Simulation summary

According to r²SCAN, zirconium diphosphide (#62) has a real part of the dielectric constant at a wavelength of 633 nm of 15 and an ε2 at 633 nm of 16.
According to r²SCAN, Rh3IrCu (P-1) has a real part of the dielectric constant at a wavelength of 633 nm of -33 and an ε2 at 633 nm of 34.
According to r²SCAN, Pd₂PtSn (#123) has a real part of the dielectric constant at a wavelength of 633 nm of -7.2 and an ε2 at 633 nm of 37.
At the r²SCAN level, La₂Ir₃CuAs₄ (#115) shows a real part of the dielectric constant at a wavelength of 633 nm of 1.6 and an ε2 at 633 nm of 10.
According to r²SCAN, Ni₂ZnP (#62) has a real part of the dielectric constant at a wavelength of 633 nm of 2.2 and an ε2 at 633 nm of 18.
According to r²SCAN, Sc3Ga3Al2 (Cmcm) has a real part of the dielectric constant at a wavelength of 633 nm of 0.43 and an ε2 at 633 nm of 20.
At the r²SCAN level, Nb₅Al₃B (#193) shows a real part of the dielectric constant at a wavelength of 633 nm of -0.58 and an ε2 at 633 nm of 28.
According to r²SCAN, SrZrNi₂As₂ (#194) has a real part of the dielectric constant at a wavelength of 633 nm of 3.5 and an ε2 at 633 nm of 13.